Calculated properties

- rhombohedral Bi6TeO12 (R-3): r²SCAN+rVV10 mean on-site force constant Φii of Bi 203 N/m, mean on-site force constant Φii of Te 626 N/m, mean on-site force constant Φii of O 151 N/m
- trigonal BaCoOsO6 (P312): r²SCAN+U mean on-site force constant Φii of Ba 76 N/m, mean on-site force constant Φii of Co 473 N/m, mean on-site force constant Φii of Os 776 N/m, mean on-site force constant Φii of O 236 N/m
- rhombohedral YbOCl (R-3m): r²SCAN+rVV10 mean on-site force constant Φii of Yb 237 N/m, mean on-site force constant Φii of O 187 N/m, mean on-site force constant Φii of Cl 81 N/m
- monoclinic CuFeAsO6 (C2/c): r²SCAN+U mean on-site force constant Φii of Cu 143 N/m, mean on-site force constant Φii of Fe 513 N/m, mean on-site force constant Φii of As 494 N/m, mean on-site force constant Φii of O 245 N/m
- rhombohedral Na4BiIn3S8 (R-3m): DFT (r2SCAN) mean on-site force constant Φii of Na 32 N/m, mean on-site force constant Φii of Bi 129 N/m, mean on-site force constant Φii of In 106 N/m, mean on-site force constant Φii of S 91 N/m
- Ba2FeO4 (P21/c): r²SCAN+U mean on-site force constant Φii of Ba 94 N/m, mean on-site force constant Φii of Fe 473 N/m, mean on-site force constant Φii of O 150 N/m
- monoclinic Ba6Te5S (C2/m): r²SCAN+rVV10 mean on-site force constant Φii of Ba 60 N/m, mean on-site force constant Φii of Te 59 N/m, mean on-site force constant Φii of S 42 N/m
- orthorhombic Bi2S3: r²SCAN+rVV10 mean on-site force constant Φii of Bi 98 N/m, mean on-site force constant Φii of S 90 N/m